With LDA, we obtain for spinel Co2MgO4 (remark: doubtful: it includes the strain energy of another functional's geometry) a heat of formation of -1.92 eV/atom. Calculations on chalcopyrite-type SnZnSb2 with SevenNet-l3i5 (machine-learned potential) yield a heat of formation of -0.06 eV/atom. With SevenNet-l3i5 (machine-learned potential), we obtain for Zn2Ag3Cu3Ba8 (P1) a heat of formation of -0.19 eV/atom. Calculations on MoCa (Cmcm) with r2SCAN yield a heat of formation of 0.07 eV/atom. With r2SCAN, we obtain for GaSnO4B (Pnma) a heat of formation of -2.09 eV/atom. Calculations on BiTi2O (Immm) with r2SCAN yield a heat of formation of -1.36 eV/atom. Calculations on Au4Ag2ZnCd (I4/mmm) with TM yield a heat of formation of -0.11 eV/atom. With r2SCAN, we obtain for K2TaVO6 (P4mm) a heat of formation of -2.67 eV/atom. Calculations on Cs2AuHI6 (I4/mmm) with r2SCAN+rVV10 yield a heat of formation of -0.79 eV/atom. With PET-OMAD-S (machine-learned potential), we obtain for ScRhZn4 (F-43m) a heat of formation of -0.48 eV/atom. With r2SCAN, we obtain for MnIr8 (I4/mmm) a heat of formation of -0.10 eV/atom. With HSE06, we obtain for Ru2ScP2 (I4/mmm) (remark: doubtful: it includes the strain energy of another functional's geometry) a heat of formation of -1.18 eV/atom. With r2SCAN, we obtain for ScSiO3 (P21/c) a heat of formation of -3.28 eV/atom. With r2SCAN, we obtain for In3PdSr (I4mm) a heat of formation of -0.59 eV/atom. With PET-OMAD-S (machine-learned potential), we obtain for GaRu3Ge2 (P63/mmc) a heat of formation of -0.01 eV/atom. With r2SCAN+U, we obtain for MoTaFeO6 (P42nm) a heat of formation of -2.36 eV/atom. With r2SCAN, we obtain for ScCuS2 (P3m1) a heat of formation of -1.49 eV/atom. With optB88-vdW, we obtain for half-Heusler PtYSb a heat of formation of -1.19 eV/atom. With r2SCAN+rVV10, we obtain for BiGdO2Br2 (P4mm) a heat of formation of -2.25 eV/atom. With r2SCAN, we obtain for SnGeSi2O8 (P2/m) a heat of formation of -2.26 eV/atom. With r2SCAN, we obtain for YTb2SmN4 (P2/m) a heat of formation of -1.89 eV/atom. Calculations on NbVC2 (I41/amd) with HSE06 (remark: doubtful: it includes the strain energy of another functional's geometry) yield a heat of formation of -0.54 eV/atom. Calculations on ZrLaO2 (P3) with r2SCAN yield a heat of formation of -2.95 eV/atom. Calculations on NbVC (R3m) with SOGGA yield a heat of formation of -0.44 eV/atom.